ordered CdSn0.5Ge0.5P2 (I-4), (110) surface plane / r²SCAN / surface energy: 0.7 J/m²
CsFePaN3 (P21/m) / r²SCAN / field gradient Vzz (Cs): -14.9 ×10²¹ V/m² / field gradient's asymmetry (Cs): 0.31 / quadrupole coupling size (Cs): 1.23 MHz / highest NQR line (Cs): 0.262 MHz / field gradient Vzz (Fe): 5.28 ×10²¹ V/m² / field gradient's asymmetry (Fe): 0.24
Ba6Ge2NF (P21/c), electrons as charge carriers / r2SCAN + SOC (remark: The undoped crystal's own electrons and holes change the coefficient by 10 μV/K or more up to 10¹⁸ per cm³ at 600 K and up to 10¹⁹ at 900 K, and the second set's often at heavier doping and lower temperature too. Those values hang on the gap, and on giving electrons and holes the same relaxation time. r2SCAN usually makes a gap too narrow. HSE06 gives these bands a gap of 0.78 eV) / highest power factor over relaxation time (with a coefficient of at least 100 microvolt per K, 300 K): 3.7 ×10¹⁰ W/(m K² s) / highest power factor over relaxation time (with a coefficient of at least 100 microvolt per K, 600 K): 16 ×10¹⁰ W/(m K² s)
BaScF5 (C2/c) / r2SCAN + SOC / valence spin splitting: 0.00 meV / valence spin splitting coefficient α: 0.00 eV Å / conduction spin splitting: 0.00 meV / conduction spin splitting coefficient α: 0.00 eV Å
HfFeSn (Cmcm) / r²SCAN / electrons per atom (filled shells, Sn 5p): 3.0 / band centre from the Fermi level (filled shells, Sn 5p): -3.70 eV
Na4Ni7(PO4)6 (Cm) / r2SCAN+U / hole mass (along b): 4.4 m_e / hole mass (at 2° from a): 7.3 m_e
Ba5Si2N6 (P212121), Tb on the Ba site, 4a site (0.17, 0.74, 0.23), in equilibrium with the host's decomposition products / r2SCAN with HSE06 band edges (remark: further charges may be stable) / formation energy with Fermi level at valence band top (charge +1): -0.66 eV / formation energy with Fermi level at valence band top (charge -1): 4.36 eV
Ca2PaNpO8 (P2/m), 237Np Mössbauer spectrum / r²SCAN / isomer shift against NpAl2 (Np): -69 mm/s / quadrupole coupling (Np): -129.65 mm/s / field gradient Vzz (Np): -66.3 ×10²¹ V/m² / field gradient's asymmetry (Np): 0.42
P42/mnm GeO2(110) on Fd-3m C(110) / r2SCAN+rVV10 / shortest distance across: 1.38 Å
SrAu2InSn (Imm2) / HSE03 / density of states within about 0.2 eV of the Fermi level: 0.424 states/eV per atom
Hg3In2S6 (R3) / r2SCAN+rVV10 / electron mass (in the ab plane): 0.16 m_e / electron mass (along c): 0.14 m_e
Zn2HgAsI3 (Pm), (010) biaxial strain, ε = +0.8% / PET-OMAD-S (machine-learned potential) / lowest optical phonon at the zone centre (negative if imaginary): 26.93 cm⁻¹
LaPdAuSi2 (I-4m2) / r²SCAN / field gradient's asymmetry (La): 0.00 / field gradient's asymmetry (Pd): 0.00
CuMg2(PO4)2 (P-1), (010) surface plane, terminated by half a plane of Cu, with O beneath, from the bulk band edges / HSE / surface electron affinity: 4.0 eV
NbO2I (Pnma) / r²SCAN / electronic permittivity by r2SCAN: 6.14
Y2SnSe (I41/amd) / HSE (remark: without scattering by electrons; metallic, and in good metals electrons carry most of the heat; the lattice part leaves out scattering by electrons, so may be too high) / lattice thermal conductivity along a at 300 K by the Boltzmann equation in HSE06: 13.01 W/(m K) / lattice thermal conductivity along b at 300 K by the Boltzmann equation in HSE06: 13.01 W/(m K) / lattice thermal conductivity along c at 300 K by the Boltzmann equation in HSE06: 7.42 W/(m K) / mean lattice thermal conductivity with one isotope of each element at 300 K by the Boltzmann equation in HSE06: 11.52 W/(m K) / lattice thermal conductivity in its best direction at 300 K by the Boltzmann equation in HSE06: 13.01 W/(m K)
AuTe2Cl (Cmcm), electrons as charge carriers / r2SCAN + SOC (remark: The undoped crystal's own electrons and holes change the coefficient by 10 μV/K or more up to 10²⁰ per cm³ at 300 K, up to 10²¹ at 600 K and up to 10²¹ at 900 K, and the second set's often at heavier doping and lower temperature too. Those values hang on the overlap, and on giving electrons and holes the same relaxation time. r2SCAN can close a real gap. HSE06 gives these bands no gap) / Seebeck coefficient at 300 K (doping 1e+18 per cm³): -3 μV/K / Seebeck coefficient at 300 K (doping 1e+20 per cm³): -8 μV/K / Seebeck coefficient at 300 K (doping 1e+21 per cm³): -57 μV/K
In4Ga2Sb3As3 (P-4m2) / GAM / formation energy: -0.1 eV per atom
Np2N2Se (P-3m1) / r²SCAN / electron mass (in the ab plane): 2.0 m_e / electron mass (along c): 38 m_e
MgYPd4 (F-43m) / PET-OMat-S (machine-learned potential) / lowest optical phonon at the zone centre (negative if imaginary): 18.94 cm⁻¹
ScMnPt2 (I4/mmm) / HSE / density of states within about 0.2 eV of the Fermi level: 0.237 states/eV per atom / spin polarisation near the Fermi level: -2.61 % / largest spin moment on one atom: 4.439 μB
chalcopyrite copper gallium telluride / r2SCAN+rVV10 / rms displacement along one axis at 0 K (Cu): 0.051 Å / rms displacement along one axis at 0 K (Ga): 0.045 Å / rms displacement along one axis at 0 K (Te): 0.038 Å
MgZn2Rh3O8 (R-3m) / r²SCAN / mean Bader charge (Mg): 1.75 e / mean Bader charge (Zn): 1.34 e / mean Bader charge (Rh): 1.44 e / mean Bader charge (O): -1.09 e
InScPt2Ga2 (P-3m1), at 5 GPa / r²SCAN / change in volume: -3.970 %